First-principles data

| compound | case | functional | remark | result |
|---|---|---|---|---|
| amorphous tin-oxygen (33.3 at.% Sn and 66.7 at.% O) | V_Sn, arithmetic mean over sites | HSE06 | this method failed its lab check; a learned potential made the glass | effective Hubbard U in charge state -3 -0.65 eV |
| amorphous aluminum-nitrogen-oxygen (42.9 at.% Al, 14.3 at.% N and 42.9 at.% O) | Cl_O, arithmetic mean over sites | HSE06 | this method failed its lab check in oxides; a learned potential made the glass; only 1 of 6 sites gave a value | effective Hubbard U in charge state 0 -0.37 eV |
| amorphous titanium-oxygen (33.3 at.% Ti and 66.7 at.% O) | Cu_i, arithmetic mean over sites | HSE06 | this method failed its lab check; a learned potential made the glass | effective Hubbard U in charge state +2 1.52 eV |
| amorphous HfSiO4 | Mo on Si's site, mean over sites | HSE06 | this method failed its lab check; a learned potential made the glass | effective Hubbard U in charge state +1 1.01 eV; effective Hubbard U in charge state 0 1.07 eV |
| amorphous zirconium-aluminum-oxygen (18.2 at.% Zr, 18.2 at.% Al and 63.6 at.% O) | N_O, arithmetic mean over sites | HSE06 | this method failed its lab check; a learned potential made the glass | effective Hubbard U in charge state 0 -0.54 eV |
| amorphous germanium-oxygen (33.3 at.% Ge and 66.7 at.% O) | Ag_i, arithmetic mean over sites | HSE06 | this method failed its lab check; a learned potential made the glass | effective Hubbard U in charge state +1 4.71 eV; effective Hubbard U in charge state 0 -0.98 eV |
| amorphous aluminum-hafnium-oxygen (25 at.% Al, 12.5 at.% Hf and 62.5 at.% O) | Co_i, arithmetic mean over sites | HSE06 | this method failed its lab check; a learned potential made the glass; only 3 of 6 sites gave a value | effective Hubbard U in charge state +3 1.39 eV |
| amorphous aluminum-magnesium-oxygen (28.6 at.% Al, 14.3 at.% Mg and 57.1 at.% O) | C_O, arithmetic mean over sites | HSE06 | this method failed its lab check; a learned potential made the glass | effective Hubbard U in charge state +1 0.44 eV; effective Hubbard U in charge state 0 0.15 eV; effective Hubbard U in charge state -1 0.80 eV |
| amorphous lanthanum-hafnium-oxygen (18.2 at.% La, 18.2 at.% Hf and 63.6 at.% O) | electrons trapped by the film itself, arithmetic mean over sites | HSE06 | this method failed its lab check; a learned potential made the glass | effective Hubbard U in charge state -1 0.16 eV |
| amorphous Si2N2O | Pt on Si's site, mean over sites | HSE06 | this method failed its lab check in oxides; a learned potential made the glass; only 1 of 6 sites gave a value | effective Hubbard U in charge state 0 1.34 eV |